Calculations on Rh₄Ca₂GeP₃ (P-4m2) with r²SCAN yield a conventional cell volume of 163.3 Å³ and a number of atoms in the cell of 10. With MACE-MPA-0 (machine-learned potential), we obtain for CdZnO2 (Cmmm) a conventional cell volume of 245.2 Å³ and a number of atoms in the cell of 16. With r²SCAN, we obtain for GaZr₆C₄ (Cmcm) a conventional cell volume of 670.6 Å³, a number of atoms in the cell of 44 and a volume per atom of 15.24 Å³. With r2SCAN+rVV10, we obtain for K2Ba2Pt (R3m) a conventional cell volume (hexagonal axes) of 1646 Å³ and a number of formula units Z of 6. With r²SCAN, we obtain for MgNb₂O₆ (magnesium niobate) (P4₂/mnm) a conventional cell volume of 205.4 Å³ and a number of formula units Z of 2. With HSE06, we obtain for RhInO4 (P21/c) a conventional cell volume (12 atoms) of 137.8 Å³. With PET-OMat-S (machine-learned potential), we obtain for TiZrSr₂O₆ (Pmm2) a conventional cell volume of 136.4 Å³ and a number of formula units Z of 1. Calculations on AlAsO₃ (aluminum arsenite) (R-3) with PBE yield a conventional cell volume (hexagonal axes, 30 atoms) of 452.4 Å³. With HSE06, we obtain for Al₂GaInP₂Sb₂ (Pm) a conventional cell volume (8 atoms) of 206.6 Å³. Calculations on Hf2PdSb3 (P-4m2) with PBEsol yield a conventional cell volume (6 atoms) of 128.8 Å³. Calculations on PtGe₂ (platinum digermanide) (Fm-3m) with HSE06 yield a conventional cell volume (Z = 4) of 216.6 Å³. Calculations on In₄As₃Sb (Cm) with PBEsol yield a conventional cell volume of 951.4 Å³ and a number of formula units Z of 4.